Simulation summary

Compound, Space group, Case, Method, Remark, Result
ScCaCF, I41/a, -, r2SCAN, -, calculated density 3.21 g/cc; decomposition energy (negative if stable) 124 meV atom⁻¹; cohesive energy 5.43 eV per atom
TaCu5Zn4, P4/mmm, -, r2SCAN, -, calculated band gap 0.00 eV
ordered Ba0.75Sr0.25O, Pm-3m, n-type conduction, r2SCAN + SOC, -, thermoelectric power at 900 K and a carrier density of 1e+18 cm⁻³ -660 μV/K; thermoelectric power at 900 K and a carrier density of 1e+19 cm⁻³ -462 μV/K; thermoelectric power at 900 K and a carrier density of 1e+20 cm⁻³ -268 μV/K; thermoelectric power at 900 K and a carrier density of 1e+21 cm⁻³ -101 μV/K
Na2FrSbS4, I-42m, -, r2SCAN+rVV10, -, electron effective mass in the ab plane 1.1 m0; electron effective mass along the c axis 0.87 m0
Ti-V-Ga compound TiVGa2, P4/mmm, -, r2SCAN, -, density of states at the Fermi level 0.47 per eV per atom
iron boride (Fe2B7), Pbam, -, r2SCAN, -, reflectivity for light of wavelength 450 nm 43 %; reflectivity for light of wavelength 550 nm 47 %; reflectivity for light of wavelength 633 nm 48 %; reflectivity for light of wavelength 650 nm 47 %
Sr3Y2Ag2O5Se2, I4/mmm, -, TASK, -, CBM effective mass 0.47 m0
ordered In0.8Al0.2N, Cm, -, PET-OMat-S+D3(BJ) (machine-learned potential), -, lowest q = 0 optical phonon frequency ν_opt (minus sign if imaginary) 91.84 1/cm
2H-MoS2, P63/mmc, S on Mo's site, DD-RSH-CAM, "The perfect crystal gains by a distortion that a defect or a carrier set off in another calculation, so it is probably unstable at 0 K, and these numbers are for the undistorted form", "zero-phonon line for hole capture in charge state -1 0.79 eV; Franck–Condon relaxation energy on hole trapping by the -1 charge state 0.04 eV; Eem (radiative h⁺ capture, initial charge -1) 0.75 eV; emission bandwidth at 300 K for hole capture by a center of charge -1 0.11 eV"
hexagonal VB2, -, +1.5% axial strain in the [0001] direction, N12, -, N(E) within ~0.2 eV of EF 0.436 states/eV per atom; avg. Fermi velocity vF 4.490 10⁵ m/s; strain energy per atom 2.619 meV atom⁻¹; uniaxial normal stress (compression negative) 7.502 GPa
CePaC2, R-3m, (10-14) surface, r2SCAN, "on (10−14), next to Ce and Pa, at a higher saddle than the lowest, with the bond at 1.18 Å", TS energy for N2 bond scission calculated with the r2SCAN meta-GGA -0.06 eV
SrYO(BO3), Pnma, -, r2SCAN, -, shear elastic modulus 45.7 GPa; Young's modulus E 119 GPa; Poisson ratio 0.31; calculated density 4.36 g/cc; inverse volume compressibility 101 GPa; AU 0.70
sodium lithium silver iodide (NaLi2AgI4), I-42m, "(100) surface plane, thickness t = 6.6 Å", LDA, doubtful: it includes the strain energy of another functional's geometry, surface formation energy 0.40 J m-2
Sr-Mg-Zn-In compound SrMg4ZnIn2, R-3m, -, r2SCAN, -, volume-specific absorption cross-section σ_abs/V of a small sphere in H₂O (400–700 nm) 8.2 μm²/μm³; volume-specific absorption cross-section σ_abs/V of a small sphere in H₂O (700–1350 nm) 2.5 μm²/μm³
MoWSi2C4, P3m1, -, r2SCAN, -, calculated density 6.941 g/cc; mean NN distance 1.921 Å; cell length a 3.097 Å; c-axis lattice parameter 11.06 Å; average nearest-neighbor distance at the 4-coordinate Mo site 2.044 Å
Rh-Ir compound Rh2Ir, Cmcm, -, r2SCAN, -, calculated density 15.89 g/cc; decomposition energy (negative if stable) 1 meV atom⁻¹; cohesive energy 6.02 eV per atom; D(EF) 1.03 per eV per atom